Calculated properties

1. TiCo₆P₄ in #187, substitutional Cl on the P site (6-fold site), on 1 of 12 sublattice sites: vdW-DF-cx (remark: doubtful: it includes the strain energy of another functional's geometry) substitutional energy 2.67 eV
2. LiClO₄·H₂O in #15: r²SCAN calculated direct gap Eg^dir 6.73 eV
3. La₂Co₂In₂C in #12: r²SCAN net spin moment 0.00 μ_B/atom
4. HgP₂ in #96, substitutional S on the P site, Wyckoff position 8b at (0.02, 0.02, 0.63): r2SCAN with HSE06 band edges no-phonon line energy for hole trapping by the defect in charge state -1 1.16 eV, Franck–Condon shift for hole capture at charge -1 0.48 eV, mean phonon energy Eph for capture of a hole by the -1 charge state 15 meV, lower bound on the HR factor for hole capture at charge -1 32.8, classical activation barrier to radiationless hole capture at a centre of charge -1 0.24 eV, free-to-bound emission peak (radiative hole capture, initial q = -1) 0.68 eV